DFT results

Compound, Symmetry, System, Method, Result
tetragonal K2HgSe2 (potassium mercury selenide), "I4/mmm, tetragonal", -, r2SCAN+rVV10, formation energy -0.97 eV/atom
monoclinic Li2MnFeO4 (lithium manganese iron oxide), "P2, monoclinic", uniaxially strained by +1.5% along [010], DFT-PBEsol, "largest spin moment on one atom 3.570 μB; energy relative to the unstrained cell 0.664 meV/atom; uniaxial stress, positive in tension 1.804 GPa"
Li5MgOF5, C2/m, no spin, r2SCAN+U, volume 8.4 Å³/atom
Na2S (sodium sulfide), -, "(111) thin film, ~11 Å thick, outermost Na replaced by K", BLYP, ionization energy 1.68 eV
tetragonal BaSc2Ga2 intermetallic, "I4/mmm, tetragonal", (103) surface, DFT-PBE, work function 2.95 eV
BiSbTe3, R3m, "sheet, 3 layers", r2SCAN+rVV10, cleavage energy 0.31 J/m2
tetragonal Ta2RhAl5 intermetallic, "P4/mmm, tetragonal", -, DFT-r2SCAN, lowest optical phonon at the zone centre (negative if imaginary) 85.34 cm⁻¹
B2 LaMg, Pm-3m, -, DFT-PBEsol, electron-phonon coupling constant λ 0.495; electrons' mean free path at 300 K 3.758 nm